Computed values

Sc3AlN [Pm-3m] | r2SCAN | average Bader charge of Sc 1.45 e | average Bader charge of Al -2.28 e | average Bader charge of N -2.07 e
La3AuGa2 [P4/mmm] | r2SCAN | average Bader charge of La 1.29 e | average Bader charge of Au -1.40 e | average Bader charge of Ga -1.24 e
Sn4Sb2TeSe [Fmm2] | r2SCAN+rVV10 | average Bader charge of Sn 0.57 e | average Bader charge of Sb -0.38 e | average Bader charge of Te -0.64 e | average Bader charge of Se -0.87 e
Sr8PtBi5 [I-4] | r2SCAN+rVV10 | average Bader charge of Sr 1.36 e | average Bader charge of Pt -1.66 e | average Bader charge of Bi -1.84 e
Ti6CoNi5 [C2/m] | r2SCAN | average Bader charge of Ti 1.28 e | average Bader charge of Co -1.19 e | average Bader charge of Ni -1.30 e
C13H9CoNO5 [Imma] | r2SCAN+rVV10 | average Bader charge of N -0.76 e | average Bader charge of H 0.09 e | average Bader charge of Co 1.49 e | average Bader charge of C 0.32 e | average Bader charge of O -1.15 e
Ba2CaBiO5 [Cmc21] | r2SCAN | average Bader charge of Ba 1.53 e | average Bader charge of Ca 1.56 e | average Bader charge of Bi 2.05 e | average Bader charge of O -1.33 e
Ru2Al9 [P21/c] | r2SCAN | average Bader charge of Ru -5.45 e | average Bader charge of Al 1.21 e